Compound	Symmetry	Method	Result
NaCu₃S₂	P2₁/m, no. 11	r2SCAN	conventional cell volume 280.6 Å³; number of formula units Z 2; volume per atom 23.38 Å³
LuAgMgS₃	P3m1, no. 156	r2SCAN	conventional cell volume (Z = 3) 378.4 Å³
Ir2WO6	P42/mnm	r²SCAN+U	conventional cell volume (Z = 2) 197.5 Å³
EuCdGeS₄	Ama2, no. 40	LAK	conventional cell volume (28 atoms) 702.5 Å³